Simulation summary

* Ba3InS4Cl (space group I4/mcm): r²SCANh unit-cell volume (36 atoms) 1022 Å³
* In2AgNaS4 (space group C2/m, monoclinic): GGA-PBEsol unit cell volume 321.9 Å³, number of formula units Z 2, volume per atom 20.12 Å³
* CuSrIO6 (space group P312, trigonal): r²SCAN+rVV10 unit cell volume (9 atoms) 121.0 Å³
* CsCu2F6 (space group I41/amd): r²SCAN+rVV10 unit cell volume (Z = 4) 523.1 Å³